Crystal & Symmetry & System & Functional & Result \\
\hline
MgPbAt₄ & #12 & - & r2SCAN+rVV10 & theoretical band-gap energy 2.31 eV \\
thallium aluminum fluoride Tl₂AlF₅ & #123 & gap: HSE06, wavelength: 589, thickness: 500 & HSE06 (with r2SCAN's spin-orbit coupling added) & theoretical band gap including spin-orbit coupling 4.68 eV; theoretical difference between the minimum direct and fundamental band gaps including spin–orbit coupling 0.08 eV \\